Computed values

* Na3Li3Fe2F12 fluoride garnet: r2SCAN+U and HSE06 clamped-ion dielectric permittivity ε(∞) 2.03, ionic part of the relative permittivity 4.10, refraction index 1.42, birefringence Δn 0.000, sub-bandgap reflectance 0.031, αel 14.2 Å³ per formula unit
* GdTe (Fm-3m): r2SCAN+rVV10 B0 65 GPa
* Ta5S8 (C2/m): r2SCAN+rVV10 mass per unit volume 8.26 g/cc
* MgY2SnN4 (No. 121): HSE06 computed E_gap 2.2 eV
* YRhPt2 (No. 123): r²SCAN ⟨V_Bader⟩(Y) 12.2 Å^3, ⟨V_Bader⟩(Rh) 16.8 Å^3, ⟨V_Bader⟩(Pt) 19.2 Å^3
* Cd2OTe (No. 122): r²SCAN V/N 24 Å3/atom
* SrTi2Sb2O (No. 123): r²SCAN mass per unit volume 5.53 g/cc
* Ta3CrAl2C2 (No. 156): r2SCAN + SOC magnetocrystalline anisotropy constant -0.67 MJ/m³, MAE -0.47 meV per magnetic atom, spin part of the magnetisation 0.24 T
* Sc4IrPd3 (P4/mmm): r²SCAN mean Bader charge on scandium atoms 1.61 e, mean Bader charge on iridium atoms -1.84 e, mean Bader charge on palladium atoms -1.53 e
* (110)-oriented Mo2Cu3Ga8 surface (No. 220), top layer CuGa2, then Cu2Ga2: r²SCAN work function φ 4.3 eV
* Zr2Pd2AgAuIn2 (P-4m2): r²SCAN shear modulus 27.6 GPa, modulus of elasticity 77.6 GPa, Poisson's ratio 0.41, mass per unit volume 10.4 g/cc, bulk modulus under hydrostatic loading 138 GPa, Ranganathan–Ostoja-Starzewski anisotropy index 6.7
* Ti4AlC2 (No. 63): r²SCAN elastic tensor component C44 88.0 GPa, elastic tensor component C55 144 GPa, elastic tensor component C66 164 GPa
* CuMgO2 (No. 141), calculated at 600 K: r²SCAN intragranular κ_lat along the a axis (grain size 100 nm) 7.4 W/m·K, lattice thermal conductivity κL of an individual 100 nm crystallite along the b axis 7.4 W/m·K, c-axis lattice thermal conductivity of a single 100 nm grain 2.1 W/m·K
* Hf2Sn (Cmcm): PBEsol V/N 21 Å3/atom
* (20-1)-oriented Ca2CuF8 surface (No. 12), top layer F, then F and Ca: r²SCAN (remark: The electron affinity lies outside the usual range, so it may be wrong) surface energy σ 0.3 J m⁻²
* CaAgGa3 (No. 63): r²SCAN Ca-3d N(EF) per eV per Ca atom 0.29, Ag-4d N(EF) per eV per Ag atom 0.054, Ga-4s N(EF) per eV per Ga atom 0.053, Ga-4p N(EF) per eV per Ga atom 0.32